Calculated properties

PdNiSi2 (space group P21/m) was studied in PBE, where its volume of the conventional unit cell equals 109.5 Å³, its number of atoms in the cell equals 8 and its volume per atom equals 13.69 Å³.

Within HSE06, Ba3Mg2Cu2As4 (space group P-3m1) is found to have a conventional cell volume of 286.6 Å³, a number of atoms in the cell of 11 and a volume per atom of 26.05 Å³.